At the r2SCAN meta-GGA level, TaFeAl2 (space group P3m1, #156) shows a magnetic moment of 0.00 μB/formula unit.
According to r2SCAN+rVV10, AuPo (space group C2/m, #12) has a magnetic moment of 0.00 μB/formula unit.
At the r2SCANh level, BaHgO2 (space group R-3m, #166) shows a magnetic moment per formula unit of 0.00 μB.
At the PBE+U level, Eu5NiSn3 (space group P6_3/mcm, #193) (remark: another spin order may be lower) shows a net magnetic moment of 35.32 μB/formula unit.
According to DFT (PBEsol), FeAl2O4 (space group Fd-3m) (remark: in its own antiferromagnetic order) has a magnetic moment per formula unit of 0.00 μB.
According to r2SCAN meta-GGA, LiNbFe2SiP (space group P4/nmm, #129) (remark: the magnetic order is undecided) has a net magnetic moment of 5.1 μB per formula unit.
According to r2SCAN+rVV10, NaInSe2 (space group R-3m, #166) has a total magnetic moment of 0.00 μB per formula unit.
At the r2SCAN meta-GGA level, B2 CoAl shows a total spin moment per formula unit of 0.00 μB.
According to DFT (PBE), SrSi(BO3)2 (space group R-3, #148) has a magnetic moment per formula unit of 0.00 μB.
According to r2SCAN meta-GGA, BaCe2FeS5 (space group I4/mcm) has a total spin moment of 6.00 μB/formula unit.
According to r2SCAN meta-GGA, Fe5Co2 (space group R-3m, #166) has a total spin moment of 17.28 μB per formula unit.
According to r2SCAN meta-GGA, Na2BaCd4 (space group I4/mmm, #139) has a magnetic moment per formula unit of 0.00 μB.
At the DFT (PBEsol) level, UPb (space group P4/mmm, #123) (remark: another spin order may be lower) shows a net magnetic moment of 3.08 μB per formula unit.
At the r2SCAN+rVV10 level, LiRuO3 (space group R3c) shows a magnetic moment per formula unit of 0.00 μB.
According to r2SCAN+rVV10, AuF4 (space group Fdd2, #43) has a magnetic moment of 0.00 μB/formula unit.
At the PBE+U level, Eu3TiO5 (space group I4/mcm, #140) (remark: another spin order may be lower) shows a total spin moment of 21.00 μB per formula unit.
At the r2SCAN+U level, CuMg30ZnO32 (space group P4/mmm, #123) shows a total spin moment of 1.00 μB per formula unit.
At the r2SCAN meta-GGA level, Y3Cu2BeAl3 (space group P-62m) shows a net moment per formula unit of 0.00 μB.
At the r2SCAN meta-GGA level, Li5BiO4 (space group P2_1/m, #11) shows a total spin moment of 0.00 μB per formula unit.
According to DFT (PBE), Pa3O6Cl (space group R-3m, #166) has a total magnetic moment of 1.99 μB per formula unit.
At the r2SCAN meta-GGA level, KPt2Zn2 (space group I4/mmm) shows a magnetic moment of 0.00 μB per formula unit.
According to HSE06+D3(BJ), C32H22CuN8O4S4 (space group P1) has a magnetic moment per formula unit of 1.00 μB.
At the HSE06 hybrid DFT level, D03 Mn3Ga (remark: not the ground state) shows a magnetic moment of 12.64 μB/formula unit.
At the r2SCAN meta-GGA level, ZrTi2C2 (space group R-3m, #166) shows a total spin moment per formula unit of 0.00 μB.